Computed values

Nd1 Te3 (space group Cmcm); r2SCAN+rVV10 (remark: 4f levels left out); energy above hull 0.0 meV/atom; states at Fermi level 0.20 per eV per atom; unenhanced Sommerfeld coefficient 1.88 mJ/(mol K²); density 6.99 g/cm³; formation energy with spin-orbit coupling -1.155 eV/atom
TlIn2F7 (space group C2/m); r2SCAN+rVV10, harmonic, at constant volume; harmonic heat capacity at 298 K by r2SCAN 217 J/(mol K)
a-As$_5$Se$_{51}$S$_{44}$; r2SCAN+rVV10 (remark: a learned potential made the glass); vibrational entropy at 300 K 4.75 k_B per atom; zero-point energy 32.4 meV/atom
Ca3Au9Al2 (space group Immm); r2SCAN meta-GGA; energy above hull 59 meV/atom; cohesive energy 3.77 eV/atom; states at Fermi level 0.29 per eV per atom; unenhanced Sommerfeld coefficient 9.4 mJ/(mol K²); density 11.3 g/cm³; formation energy with spin-orbit coupling -0.614 eV/atom
Rb2LiZnF6 (space group R-3m); r2SCAN meta-GGA; energy above hull 7 meV/atom; cohesive energy 3.65 eV/atom; states at Fermi level 0.74 per eV per atom; unenhanced Sommerfeld coefficient 17.5 mJ/(mol K²); density 4.21 g/cm³
C1 Mn12 N3 Zn4 (space group P4/mmm); r2SCAN meta-GGA; energy above hull 0.0 meV/atom; cohesive energy 3.64 eV/atom; states at Fermi level 0.41 per eV per atom; unenhanced Sommerfeld coefficient 19.4 mJ/(mol K²); density 6.53 g/cm³
Fe1 Mo2 V3 (space group P4/mmm); r2SCAN meta-GGA; energy above hull 27 meV/atom; cohesive energy 5.09 eV/atom; states at Fermi level 0.48 per eV per atom; unenhanced Sommerfeld coefficient 6.84 mJ/(mol K²); density 8.02 g/cm³
KAg2SbBr8 (space group P-1); r2SCAN+rVV10; energy above hull 62 meV/atom; cohesive energy 2.50 eV/atom; states at Fermi level 0.32 per eV per atom; unenhanced Sommerfeld coefficient 9.0 mJ/(mol K²); density 4.58 g/cm³; formation energy with spin-orbit coupling -0.666 eV/atom
Au1 Ge5 Se4 (space group I4/mmm); r2SCAN meta-GGA; energy above hull 125 meV/atom; cohesive energy 3.36 eV/atom; states at Fermi level 0.20 per eV per atom; unenhanced Sommerfeld coefficient 4.8 mJ/(mol K²); density 6.83 g/cm³; formation energy with spin-orbit coupling -0.065 eV/atom
Ag2 Ca3 Zn7 (space group R$\bar{3}$m); r2SCAN meta-GGA; energy above hull 17 meV/atom; cohesive energy 2.12 eV/atom; states at Fermi level 0.42 per eV per atom; unenhanced Sommerfeld coefficient 11.9 mJ/(mol K²); density 5.80 g/cm³
Fe3 Ni1 O12 Sr4 (space group Im$\bar{3}$m); r2SCAN+U; energy above hull 23 meV/atom; states at Fermi level 0.22 per eV per atom; unenhanced Sommerfeld coefficient 10.6 mJ/(mol K²); density 5.66 g/cm³
Co3 Ni2 Pt4 (space group C2/m), (100) face, 7.8 Å thick layer; PBEsol+DMFT; electronic heat capacity coefficient γ 226.98 mJ/(mol K²)
C5 N1 Sc12 (space group C2/m); r2SCAN meta-GGA; energy above hull 14 meV/atom; cohesive energy 5.78 eV/atom; states at Fermi level 0.41 per eV per atom; unenhanced Sommerfeld coefficient 17.5 mJ/(mol K²); density 3.23 g/cm³
Nb1 Pt2 V1 (space group P4/mmm); PBEsol+DMFT; electronic heat capacity coefficient γ 7.200 mJ/(mol K²)
hexagonal Ge2Sb2Te5 (space group P-3m1); r2SCAN+rVV10; specific heat at 300 K 0.219 J/(g K); electrons part of heat capacity 0.9 J/(mol K)
Lu1 Te2 Tl1 (space group R$\bar{3}$m); DFT (PBEsol); lowest optical phonon at the zone centre (negative if imaginary) 44.25 cm⁻¹; mean linear thermal expansion coefficient at 300 K 17.68 10⁻⁶/K; thermal expansion coefficient across the c axis at 300 K 14.22 10⁻⁶/K; thermal expansion coefficient along the c axis at 300 K 24.58 10⁻⁶/K; mean Grüneisen parameter at 300 K 1.536; heat capacity at constant pressure at 300 K 100.72 J/(mol K)